First-principles data

Within TM, Pb2MgSSe2 (Imm2) (+0.75% uniaxial strain along [100]) is found to have an energy relative to the unstrained cell of 0.288 meV/atom and a uniaxial stress, positive in tension of 0.510 GPa. Within r2SCAN, BaPd6Ga4 (P-6m2, No. 187) is found to have a width of hyperbolic range of 0.00 eV and a mean interband ε2 from 800 to 2500 nm of 41. Within r2SCAN with HSE06 band edges, a Sr5Ge3/3C-SiC (001) Schottky junction (remark: this method failed its lab check) is found to have an electron barrier of 0.75 eV and a hole barrier of 1.47 eV. Within HSE06, PbZrN2 (R-3m) (on the lattice of CaZrN2) is found to have a calculated smallest direct gap of 1.776 eV, a shear modulus (Hill average) of 128.5 GPa, a Young's modulus (Hill average) of 330.2 GPa, an elastic constant C11 of 414.5 GPa, an elastic constant C12 of 139.1 GPa and an elastic constant C13 of 190.3 GPa. LiCo3C (Pm-3m, No. 221) was studied in r2SCAN, where its density equals 6.11 g/cm³, its energy above competing phases equals 180 meV/atom, its cohesive energy equals 4.53 eV/atom and its states at Fermi level equals 0.32 per eV per atom. Within PBEsol, Sn3Ge8Pb (P3m1, No. 156) is found to have a shear modulus (Hill average) of 29.49 GPa, a Young's modulus (Hill average) of 74.81 GPa, an elastic constant C11 of 94.44 GPa, an elastic constant C12 of 38.03 GPa, an elastic constant C13 of 25.70 GPa and an elastic constant C33 of 117.4 GPa. P21/c TaON(100) on Fd-3m Gd2Ti2O7(100) was studied in r2SCAN+rVV10 with HSE06 band edges (remark: 4f levels left out), where its valence offset (film less substrate) equals 2.51 eV and its conduction offset (film less substrate) equals 1.09 eV. Within r2SCAN with HSE06 band edges, an O dopant on a N site (O_N) in YSc2N3 (P-3m1, No. 164) (site 2d at 1/3 2/3 0.82, in the growth that favours it most) (remark: further charges may be stable; Its formation energy is below zero at every Fermi level, so either the crystal takes up this defect in bulk, or a competing phase that would limit it isn't listed) is found to have a formation energy with Fermi level at valence band top (charge +1) of -1.52 eV.